{"formula": "Tl2VI4", "sg": "Pbam, orthorhombic", "xc": "GGA-PBE", "mass per unit volume [g/cm³]": 5.47, "signed distance to the hull of all other phases (positive above) [meV per atom]": 45, "cohesion energy [eV/atom]": 2.65}
{"formula": "CsCd2", "sg": "Cmce, orthorhombic", "case": "NM calculation", "xc": "r²SCAN", "formation enthalpy [eV/atom]": -0.08}